Computed values

With r2SCAN+rVV10, we obtain for TlAuI6 (P-1) a nearest neighbours (Au–I) of 2.65 Å, a nearest neighbours (I–I) of 2.83 Å and a nearest neighbours (Tl–I) of 3.47 Å.
With r2SCAN+rVV10, we obtain for LaYBi (I4/mmm) a nearest neighbours (Y–Bi) of 3.15 Å and a nearest neighbours (La–La) of 3.19 Å.
With DFT (r2SCAN), we obtain for Nb2RhPd (P4/mmm) a nearest neighbours (Nb–Rh) of 2.77 Å and a nearest neighbours (Pd–Pd) of 2.82 Å.
With r2SCAN+rVV10, we obtain for Tl₂ThSe₃ (C2/m) a nearest neighbours (Th–Se) of 2.90 Å and a nearest neighbours (Tl–Se) of 3.16 Å.
Calculations on K₆Hg₂O (Fm3̄m) with DFT (r2SCAN) yield a nearest neighbours (K–O) of 2.57 Å and a nearest neighbours (K–Hg) of 3.97 Å.
With r2SCAN+rVV10, we obtain for Sr3Ce2ThBi6 (C2/m) a nearest neighbours (Ce–Bi) of 3.22 Å, a nearest neighbours (Th–Bi) of 3.23 Å and a nearest neighbours (Sr–Bi) of 3.39 Å.
With r2SCAN+U, we obtain for V₂O₃F₃ (P1) a nearest neighbours (V–O) of 1.60 Å and a nearest neighbours (V–F) of 1.90 Å.
With r2SCAN+rVV10, we obtain for Au₂SnTe₃ (Imm2) a nearest neighbours (Au–Te) of 2.68 Å and a nearest neighbours (Sn–Te) of 2.79 Å.
Calculations on MgMn₄Ta₄Nb₄O₂₄ (P1) with r2SCAN+U yield a nearest neighbours (Nb–O) of 1.79 Å, a nearest neighbours (Ta–O) of 1.82 Å, a nearest neighbours (Mg–O) of 1.97 Å and a nearest neighbours (Mn–O) of 2.05 Å.
With r2SCAN+rVV10, we obtain for SrUHfS₆ (P3̄1c) a nearest neighbours (Hf–S) of 2.53 Å, a nearest neighbours (U–S) of 2.55 Å and a nearest neighbours (Sr–S) of 2.99 Å.
With r2SCAN+rVV10, we obtain for Sb(SeO3)2 (R3) a nearest neighbours (Se–O) of 1.71 Å and a nearest neighbours (Sb–O) of 2.12 Å.
With DFT (r2SCAN), we obtain for W₂Cr₃Fe (R3̄m) a nearest neighbours (Cr–Cr) of 2.36 Å, a nearest neighbours (Cr–Fe) of 2.42 Å and a nearest neighbours (W–Fe) of 2.77 Å.